Computed values

YIrZn11 (space group C2/m)
functional: r²SCAN
interband ε2 (0.5 eV): 116
interband ε2 (0.75 eV): 61
interband ε2 (1 eV): 50
interband ε2 (1.25 eV): 39
interband ε2 (1.5 eV): 30
interband ε2 (2 eV): 17

CuMnAs (space group P4/nmm), -3% biaxial strain in the (001) plane, other dimensions held
functional: GGA-PBEsol
remark: not the ground state
net moment: 0.75 μB per atom

SrCu2Ga (space group R-3m, No. 166)
functional: r2SCAN+rVV10
bulk modulus: 63 GPa

Bi11Sb (space group Cm, No. 8)
functional: r2SCAN+rVV10
remark: metallic, and in good metals electrons carry most of the heat
bulk over shear modulus: 2.07
longitudinal sound speed: 2.45 km/s
transverse sound speed: 1.33 km/s
mean sound speed: 1.48 km/s
Debye temperature: 135 K
minimum lattice thermal conductivity: 0.26 W/(m K)

KCd2MoF8 (space group P2/m)
functional: HSE
calculated least direct gap: 2.97 eV

(212)-oriented tetragonal TiIr surface
functional: r²SCAN
surface energy: 2.18 J/m²

C8H10CuN4O6 (space group P-1, No. 2)
functional: r2SCAN+rVV10 shifted to the HSE06 gap
refractive index at 589 nm (nearly perpendicular to the bc plane): 1.49
refractive index at 589 nm (at 7° from c): 1.86
refractive index at 589 nm (at 9° from b): 1.93

BaMgBiSb (space group I4/mmm, No. 139)
functional: r2SCAN+rVV10
electrons per atom (filled shells, Sb 5s): 1.8
band centre from the Fermi level (filled shells, Sb 5s): -9.28 eV
electrons per atom (filled shells, Sb 5p): 4.9
band centre from the Fermi level (filled shells, Sb 5p): -2.35 eV

Th2S3-type Ti2O3 (space group Pnma, No. 62)
functional: HSEsol
calculated band gap: 0.83 eV
observed: Ti2O3 (corundum, R-3c): band gap = 0.2 eV (approximate, semiconducting phase below 390 K)

Ge0.26Sb0.17Se0.57 glass
functional: r2SCAN+rVV10
remark: a learned potential made the glass; its conductivities tend to be high
Cahill-Pohl minimum thermal conductivity at 300 K: 0.29 W/(m K)
Cahill-Pohl minimum thermal conductivity at high temperature: 0.30 W/(m K)
longitudinal speed of sound: 2.41 km/s
transverse speed of sound: 1.32 km/s

H4FeO2Br2 (space group C2/m, No. 12)
functional: r²SCAN
volume: 14.2 Å³ per atom

Tl5Se2Br (space group I4/mcm)
functional: r2SCAN+rVV10
energy above hull: 0.0 meV/atom
cohesive energy: 2.90 eV/atom
density: 8.71 g/cm³
formation energy with spin-orbit coupling: -0.498 eV/atom
observed: formation enthalpy = -384.3 kJ/mol (298 K, EMF)

Ca3Mg4Ga4 (space group Immm)
functional: r²SCAN
resistivity at 300 K: 33.0 μΩ cm

Ca2Cu2Al3 (space group C2/m)
functional: r²SCAN
remark: metallic, and in good metals electrons carry most of the heat
bulk over shear modulus: 1.48
longitudinal sound speed: 5.91 km/s
transverse sound speed: 3.52 km/s
mean sound speed: 3.90 km/s
Debye temperature: 431 K
minimum lattice thermal conductivity: 0.99 W/(m K)

GdTeI (space group Pmmn, No. 59)
functional: r2SCAN+rVV10
energy of formation: -1.62 eV per atom

CaIrSi3 (space group I4mm)
functional: PBEsol with spin–orbit coupling
superconducting temperature at other mu star (0.10): 3.6 K
superconducting temperature at other mu star (0.16): 1.3 K

TaSi2 on top of Si(110), with segregated As
functional: r²SCAN
interface energy: 1.47 J/m²

Ga2TeSe4 (space group I4/m, No. 87), conduction-band electrons
functional: HSE06 with spin–orbit coupling
highest power factor over relaxation time (300 K): 15 ×10¹⁰ W/(m K² s)
highest power factor over relaxation time (600 K): 43 ×10¹⁰ W/(m K² s)
highest power factor over relaxation time (900 K): 65 ×10¹⁰ W/(m K² s)

CaMg2SbAs (space group P3m1, No. 156), conduction-band electrons
functional: r2SCAN with spin–orbit coupling
Seebeck coefficient at 900 K (doping 1e+18 per cm³): -677 μV/K
Seebeck coefficient at 900 K (doping 1e+19 per cm³): -483 μV/K
Seebeck coefficient at 900 K (doping 1e+20 per cm³): -287 μV/K
Seebeck coefficient at 900 K (doping 1e+21 per cm³): -109 μV/K

SrSiF (space group R-3m, No. 166), at 600 K
functional: r²SCAN
median free path (heat carriers): 18 nm
median speed (heat carriers): 2.8 km/s
median lifetime (heat carriers): 6.5 ps

CsB3O5 (space group P212121)
functional: r²SCAN
strongest Raman line: 380 cm-1
strongest Raman line percent of area: 17
strongest Raman line efficiency: 12 ×10⁻⁹ per cm per sr
total Raman efficiency: 69 ×10⁻⁹ per cm per sr
mean electronic permittivity: 2.44

SrAg2S2 (space group P-3m1)
functional: M08-SO
calculated smallest direct gap: 3.723 eV

AgAlSiSe4 (space group I-4, No. 82), p-type carriers
functional: r2SCAN with spin–orbit coupling
highest power factor over relaxation time (300 K): 18 ×10¹⁰ W/(m K² s)
highest power factor over relaxation time (600 K): 36 ×10¹⁰ W/(m K² s)
highest power factor over relaxation time (900 K): 44 ×10¹⁰ W/(m K² s)

(001)-oriented La2CrN4 surface (space group Pnma, No. 62), La-terminated, with 2 N beneath, from the bulk band edges
functional: r²SCAN
surface ionization energy: 3.19 eV